Calculated properties

CoPtSi₄ [R-3m] was studied in MACE-MPA-0 (machine-learned potential), where its cell volume (hexagonal axes, Z = 3) equals 263.1 Å³.